Calculated properties

At the r2SCAN+rVV10 level, Cs₃Ag₂I₇ (space group I4/mmm) shows an E_form of -1.00 eV per atom.

According to r2SCAN+rVV10, La3CSb (space group P63/mmc) has a Fermi-level DOS including spin-orbit effects of 0.69 per eV per atom.